Crystal; Space group; Theory; Result
ScCu2As2; P-3m1; r²SCAN; "Sc 3d electron count per atom (filled states) 1.9; barycentre of the filled part of the Sc 3d band referenced to the Fermi energy -2.30 eV; Cu 3d electron count per atom (filled states) 9.7; barycentre of the filled part of the Cu 3d band referenced to the Fermi energy -2.92 eV; As 4s electron count per atom (filled states) 1.6; barycentre of the filled part of the As 4s band referenced to the Fermi energy -11.36 eV"
C14H16N6O2; Cc, #9; r²SCAN+rVV10; "N 2p electron count per atom (filled states) 3.3; band center ε_2p − E_VBM of occupied N states -4.58 eV"
Zn5TeSe4; I-4m2, #119; r²SCAN; "Se 4p electron count per atom (filled states) 5.2; band center ε_4p − E_VBM of occupied Se states -2.76 eV"
C7H18N2O6; P21, #4; r²SCAN+rVV10; "C 2p electron count per atom (filled states) 2.7; band center ε_2p − E_VBM of occupied C states -5.51 eV; H 1s electron count per atom (filled states) 0.6; band center ε_1s − E_VBM of occupied H states -6.04 eV; O 2p electron count per atom (filled states) 4.8; band center ε_2p − E_VBM of occupied O states -3.16 eV"
C12H20CoN6O8S2; C2/m; r²SCAN+rVV10; "N 2p electron count per atom (filled states) 2.7; band center ε_2p − E_VBM of occupied N states -6.39 eV; H 1s electron count per atom (filled states) 0.5; band center ε_1s − E_VBM of occupied H states -7.42 eV; S 3p electron count per atom (filled states) 4.4; band center ε_3p − E_VBM of occupied S states -2.60 eV"
C15H17ClN2; P-1, #2; r²SCAN+rVV10; "Cl 3p electron count per atom (filled states) 5.1; band center ε_3p − E_VBM of occupied Cl states -3.29 eV"
La3Ga2Si4; C2/m, #12; r²SCAN; "Ga 4p electron count per atom (filled states) 2.1; barycentre of the filled part of the Ga 4p band referenced to the Fermi energy -3.52 eV; Si 3p electron count per atom (filled states) 2.8; barycentre of the filled part of the Si 3p band referenced to the Fermi energy -3.72 eV"
C5H4O4; Cmcm, #63; r²SCAN+rVV10; "C 2p electron count per atom (filled states) 2.4; band center ε_2p − E_VBM of occupied C states -4.27 eV; H 1s electron count per atom (filled states) 0.7; band center ε_1s − E_VBM of occupied H states -4.96 eV; O 2p electron count per atom (filled states) 4.3; band center ε_2p − E_VBM of occupied O states -3.38 eV"
Zr3CoIr2ZnAl2; Amm2, #38; r²SCAN; "Zr 4d electron count per atom (filled states) 3.1; barycentre of the filled part of the Zr 4d band referenced to the Fermi energy -2.60 eV; Co 3d electron count per atom (filled states) 8.0; barycentre of the filled part of the Co 3d band referenced to the Fermi energy -1.76 eV; Ir 5d electron count per atom (filled states) 8.0; barycentre of the filled part of the Ir 5d band referenced to the Fermi energy -3.19 eV"
LiVHP3O10; P2/c, #13; r²SCAN+U; "V 3d electron count per atom (filled states) 3.0; band center ε_3d − E_VBM of occupied V states -2.18 eV; H 1s electron count per atom (filled states) 0.4; band center ε_1s − E_VBM of occupied H states -9.12 eV; P 3p electron count per atom (filled states) 1.0; band center ε_3p − E_VBM of occupied P states -6.90 eV"
Sr3Ag4Sb4; Immm; r²SCAN+rVV10; "Ag 4d electron count per atom (filled states) 9.9; barycentre of the filled part of the Ag 4d band referenced to the Fermi energy -5.11 eV; Sb 5s electron count per atom (filled states) 1.7; barycentre of the filled part of the Sb 5s band referenced to the Fermi energy -9.67 eV; Sb 5p electron count per atom (filled states) 4.4; barycentre of the filled part of the Sb 5p band referenced to the Fermi energy -2.77 eV"
InTiTaO6; P-31c, #163; r²SCAN; "In 5s electron count per atom (filled states) 0.5; band center ε_5s − E_VBM of occupied In states -5.05 eV; In 5p electron count per atom (filled states) 0.7; band center ε_5p − E_VBM of occupied In states -3.58 eV; Ti 3d electron count per atom (filled states) 1.9; band center ε_3d − E_VBM of occupied Ti states -3.02 eV"
Sr2Pt4Ge3Si; P-4m2; r²SCAN; "Pt 5d electron count per atom (filled states) 9.1; barycentre of the filled part of the Pt 5d band referenced to the Fermi energy -3.82 eV; Ge 4s electron count per atom (filled states) 1.5; barycentre of the filled part of the Ge 4s band referenced to the Fermi energy -9.06 eV; Ge 4p electron count per atom (filled states) 3.0; barycentre of the filled part of the Ge 4p band referenced to the Fermi energy -3.72 eV"
C2H3CuN4S; P21/c; r²SCAN+rVV10; "Cu 3d electron count per atom (filled states) 9.7; band center ε_3d − E_VBM of occupied Cu states -1.16 eV; C 2p electron count per atom (filled states) 2.5; band center ε_2p − E_VBM of occupied C states -6.14 eV; N 2p electron count per atom (filled states) 3.1; band center ε_2p − E_VBM of occupied N states -5.56 eV"
Ti6RhSb2; P-62m; r²SCAN; "Ti 3d electron count per atom (filled states) 3.0; barycentre of the filled part of the Ti 3d band referenced to the Fermi energy -1.49 eV; Rh 4d electron count per atom (filled states) 8.2; barycentre of the filled part of the Rh 4d band referenced to the Fermi energy -3.48 eV; Sb 5s electron count per atom (filled states) 1.5; barycentre of the filled part of the Sb 5s band referenced to the Fermi energy -10.47 eV"
C6H8AgN3O2; P21, #4; r²SCAN+rVV10; "Ag 4d electron count per atom (filled states) 9.8; band center ε_4d − E_VBM of occupied Ag states -2.09 eV; C 2p electron count per atom (filled states) 2.6; band center ε_2p − E_VBM of occupied C states -5.39 eV; O 2p electron count per atom (filled states) 4.8; band center ε_2p − E_VBM of occupied O states -2.90 eV"
RuZn8; I4/mmm, #139; r²SCAN; "Ru 4d electron count per atom (filled states) 8.1; barycentre of the filled part of the Ru 4d band referenced to the Fermi energy -2.07 eV; Zn 3d electron count per atom (filled states) 10; barycentre of the filled part of the Zn 3d band referenced to the Fermi energy -7.85 eV"
PdCuAuAl; F-43m, #216; r²SCAN; "Al 3p electron count per atom (filled states) 2.5; barycentre of the filled part of the Al 3p band referenced to the Fermi energy -4.16 eV"
Ba3Zn5Sc2O11; F-43m, #216; r²SCAN; "O 2p electron count per atom (filled states) 5.3; band center ε_2p − E_VBM of occupied O states -2.11 eV"
LaPd6Cu6; Immm, #71; r²SCAN; "La 5d electron count per atom (filled states) 2.1; barycentre of the filled part of the La 5d band referenced to the Fermi energy -3.19 eV; La 4f electron count per atom (filled states) 0.2; barycentre of the filled part of the La 4f band referenced to the Fermi energy -2.39 eV; Pd 4d electron count per atom (filled states) 9.4; barycentre of the filled part of the Pd 4d band referenced to the Fermi energy -2.73 eV"
LaTiSn; P4/nmm, #129; r²SCAN; "La 5d electron count per atom (filled states) 2.2; barycentre of the filled part of the La 5d band referenced to the Fermi energy -1.46 eV; La 4f electron count per atom (filled states) 0.1; barycentre of the filled part of the La 4f band referenced to the Fermi energy -1.15 eV; Ti 3d electron count per atom (filled states) 2.8; barycentre of the filled part of the Ti 3d band referenced to the Fermi energy -1.12 eV"
Ni12Ga3Al; P4/mmm, #123; r²SCAN; "Ni 3d electron count per atom (filled states) 8.8; barycentre of the filled part of the Ni 3d band referenced to the Fermi energy -2.00 eV; Ga 4s electron count per atom (filled states) 1.3; barycentre of the filled part of the Ga 4s band referenced to the Fermi energy -7.43 eV; Ga 4p electron count per atom (filled states) 2.5; barycentre of the filled part of the Ga 4p band referenced to the Fermi energy -4.37 eV"
Sc4In3Ga; P4/mmm; r²SCAN; "Sc 3d electron count per atom (filled states) 1.9; barycentre of the filled part of the Sc 3d band referenced to the Fermi energy -1.53 eV; In 5s electron count per atom (filled states) 1.1; barycentre of the filled part of the In 5s band referenced to the Fermi energy -5.93 eV; In 5p electron count per atom (filled states) 2.4; barycentre of the filled part of the In 5p band referenced to the Fermi energy -2.58 eV"
Ba5Sr6; Immm; r²SCAN; "Ba 5p electron count per atom (filled states) 6.0; barycentre of the filled part of the Ba 5p band referenced to the Fermi energy -14.77 eV"